{"compound": "cubic U3Ni6Si2", "space_group": "Im-3m", "method": "r2SCAN", "density [g/cm³]": 11.71, "energy above competing phases [meV/atom]": 41, "cohesive energy [eV/atom]": 5.32, "states at Fermi level [per eV per atom]": 1.08}